Calculated properties

Within HSE06 + spin-orbit coupling, electrons in Zn2Sn2As3N (space group C2) is found to have a highest power factor over relaxation time (300 K) of 0.88 ×10¹⁰ W/(m K² s), a highest power factor over relaxation time (600 K) of 3.4 ×10¹⁰ W/(m K² s) and a highest power factor over relaxation time (900 K) of 9.2 ×10¹⁰ W/(m K² s). Within r2SCAN + spin-orbit coupling, electrons in Ba3Sb2O (space group Pbam) (remark: The undoped crystal's own electrons and holes change the coefficient by 10 μV/K or more up to 10¹⁸ per cm³ at 600 K and up to 10¹⁹ at 900 K, and the second set's often at heavier doping and lower temperature too. Those values hang on the gap, and on giving electrons and holes the same relaxation time. r2SCAN usually makes a gap too narrow. HSE06 gives these bands a gap of 0.90 eV) is found to have a highest power factor over relaxation time (300 K) of 11 ×10¹⁰ W/(m K² s), a highest power factor over relaxation time (600 K) of 23 ×10¹⁰ W/(m K² s) and a highest power factor over relaxation time (900 K) of 29 ×10¹⁰ W/(m K² s). Electrons in KAuCl4 (space group P21/c) was studied in HSE06 + spin-orbit coupling, where its highest power factor over relaxation time (300 K) equals 8.6 ×10¹⁰ W/(m K² s) and its highest power factor over relaxation time (600 K) equals 15 ×10¹⁰ W/(m K² s). Within r2SCAN + spin-orbit coupling, electrons in Ga2TiO5 (space group P2_1) is found to have a highest power factor over relaxation time (300 K) of 5.6 ×10¹⁰ W/(m K² s), a highest power factor over relaxation time (600 K) of 8.9 ×10¹⁰ W/(m K² s) and a highest power factor over relaxation time (900 K) of 9.7 ×10¹⁰ W/(m K² s).